Computed values

Task: estimate the r2SCAN meta-GGA result for Sc6Ru2Bi (space group Immm).
Answer: absorption cross section per unit volume of a small sphere in water from 400 to 700 nm 14 μm²/μm³ and absorption cross section per unit volume of a small sphere in water from 700 to 1350 nm 5.0 μm²/μm³

Q: What does r²SCAN+rVV10 give for tantalum hafnium oxide glass (Hf/(Ta+Hf) = 0.45) (remark: a learned potential made the glass; this method failed its lab check; its conductivities tend to be low)?
A: The Allen-Feldman thermal conductivity at room temperature is 0.724 W/(m·K) and the thermal diffusivity α at room temperature is 0.309 mm²/s.

Q: What does r2SCAN meta-GGA give for Zr4ZnGa (space group P4/mcc)?
A: The shear elastic modulus is 34.0 GPa, the elastic modulus (E) is 92.3 GPa, the Poisson's coefficient ν is 0.36, the volumetric mass density is 6.84 g/cc, the bulk modulus is 106 GPa and the universal elastic anisotropy index is 2.3.

Task: estimate the r2SCAN meta-GGA result for tetralithium diphosphate (space group P-1).
Answer: shear elastic modulus 32.3 GPa, elastic modulus (E) 81.8 GPa, Poisson's coefficient ν 0.27, volumetric mass density 2.37 g/cc, bulk modulus 56.5 GPa and universal elastic anisotropy index 0.59

Task: estimate the r²SCANh result for Li2Nb4O11 (space group C2/c) (remark: without LO-TO splitting).
Answer: highest Γ-point phonon frequency 883 cm-1

Q: What does r2SCAN meta-GGA give for Na4Li5(BO3)3 (space group C2/c) (temperature: 300 K)?
A: The lattice thermal conductivity κ_L in the a direction is 1.7 W/(m·K) and the lattice thermal conductivity along the b axis is 1.4 W/(m·K).

Task: estimate the r²SCAN+rVV10 result for SiBaBLaON glass (31.1 at.% Si, 2.2 at.% Ba, 1.9 at.% B, 1.9 at.% La, 49.1 at.% O and 13.9 at.% N) (remark: a learned potential made the glass).
Answer: specific mass 2.89 g/cc

Task: estimate the r2SCAN meta-GGA result for Pd9SnSb2 (space group P4/mmm).
Answer: K_0 161 GPa